First-principles data

WMo3 (Fm-3m) / r²SCAN / ΔEf: 0.00 eV per atom
NbNiRhCu (I-4m2) / r²SCAN / ΔEf: -0.31 eV per atom
CaMgPd2Ga2 (P-3m1) / r²SCAN / ΔEf: -0.70 eV per atom
Sr7Mn4O12 (P21/c) / r2SCAN+U / ΔEf: -2.68 eV per atom